DFT results

- simple cubic elemental tin: r2SCAN optical dielectric constant (real part, 633 nm) -38, imaginary dielectric function ε$_{2}$(633 nm) 8.1